| crystal | symmetry | case | method | remark | result |
|---|---|---|---|---|---|
| a-Ge0.6Al0.4O1.8/GaN heterojunction | - | - | dielectric-dependent PBE0 | a learned potential made the glass | calculated insulator gap 6.664 eV |
| CaLaAgAu | F-43m | - | DFT (r2SCAN) | - | calculated band gap 0.00 eV |
| orthorhombic Cu2Ni intermetallic | Cmcm | lattice fixed to that of Cu2Al | BEEF-vdW | - | density of states within about 0.2 eV of the Fermi level 0.570 states/eV per atom |
| monoclinic Rb3Bi2V3O12 (rubidium bismuth vanadium oxide) | C2/c | - | hybrid DFT (HSE06) | - | calculated band gap 4.25 eV |
| orthorhombic Nb5Ge (niobium germanide) | Cmmm | - | DFT (r2SCAN) | - | wavelength (dip in reflectance) 440 nm; reflectance (dip in reflectance) 52 % |
| Hf2MnB2 | P4/mbm | (101) surface, 7.3 Å film | hybrid DFT (HSE06) | - | density of states within about 0.2 eV of the Fermi level 0.269 states/eV per atom; spin polarisation near the Fermi level 2.37 %; largest spin moment on one atom 3.883 μB |
| tetragonal TaHf6 intermetallic | I4/mmm | - | PET-MAD-S 1.6 (machine-learned potential) | - | lowest optical phonon at the zone centre (negative if imaginary) 47.69 cm⁻¹ |
| CaNiH3 | Pm-3m | - | DFT (r2SCAN) | - | permittivity at 633 nm (ε1) -0.25; permittivity at 633 nm (ε2) 0.63 |